{"compound": "rhombohedral lithium hexafluoroarsenate(V)", "space_group": "R3̄", "method": "PET-OMAD-S (machine-learned potential)", "unit-cell volume (hexagonal axes, 24 atoms) [Å³]": 294.4}
{"compound": "orthorhombic elemental iodine", "method": "HSE06+D3", "unit cell volume [Å³]": 366.6, "number of atoms in the cell": 8}
{"compound": "cubic DyNiSb", "space_group": "F4̄3m", "method": "DFT (PBEsol)", "volume of the conventional unit cell (Z = 4) [Å³]": 246.7}
{"compound": "rhombohedral Li₂MoO₆Ti", "space_group": "R3̄", "method": "PBEsol+U", "volume of the unit cell (hexagonal axes, Z = 3) [Å³]": 302.6}
{"compound": "trigonal LaSbSiZn", "space_group": "P3̄m1", "method": "r²SCAN+rVV10", "unit-cell volume [Å³]": 193.5, "number of atoms in the cell": 8}
{"compound": "PbIn2Cl4", "space_group": "Pbam", "method": "r²SCAN+rVV10", "cell volume V [Å³]": 440.2, "number of formula units Z": 2, "volume per atom [Å³]": 31.44}
{"compound": "rhombohedral AcBrFI", "space_group": "R3m", "method": "r²SCAN+D3(BJ)", "conventional cell volume (hexagonal axes, Z = 3) [Å³]": 377.9, "volume per atom [Å³]": 31.49}
{"compound": "3R-MoS2", "space_group": "R3m", "method": "DFT-LDA", "volume of the unit cell (hexagonal axes) [Å³]": 152.2, "number of formula units Z": 3, "volume per atom [Å³]": 16.92}
{"compound": "monoclinic Sc₂SiTe₅Y₃", "space_group": "C2/m", "method": "HSE06 hybrid DFT", "conventional cell volume [Å³]": 645.8, "number of formula units Z": 2}
{"compound": "rock-salt scandium monoarsenide", "space_group": "Fm3̄m", "method": "DFT (PBE)", "unit cell volume [Å³]": 165.6, "number of formula units Z": 4, "volume per atom [Å³]": 20.70}
{"compound": "hexagonal Ag₂Ti", "space_group": "P6/mmm", "method": "EAM (force field)", "unit cell volume [Å³]": 53.31, "number of formula units Z": 1, "volume per atom [Å³]": 17.77}
{"compound": "Zn3In2O6", "space_group": "R3m", "method": "r2SCAN meta-GGA", "unit cell volume (hexagonal axes, Z = 3) [Å³]": 419.9}
{"compound": "Pd3Pb", "space_group": "Pm-3m", "method": "r2SCAN meta-GGA", "unit cell volume [Å³]": 67.68, "number of formula units Z": 1, "volume per atom [Å³]": 16.92}
{"compound": "rhombohedral As₃In₄P", "space_group": "R3m", "method": "LAK", "cell volume V (hexagonal axes, 24 atoms) [Å³]": 698.5}
{"compound": "tetragonal CrPt₆Sn", "space_group": "P4/mmm", "method": "PET-OMat-S (machine-learned potential)", "unit-cell volume (8 atoms) [Å³]": 126.8, "volume per atom [Å³]": 15.86}
{"compound": "hexagonal GeMn₃", "space_group": "P6₃/mmc", "method": "AM05", "volume of the unit cell (8 atoms) [Å³]": 91.65}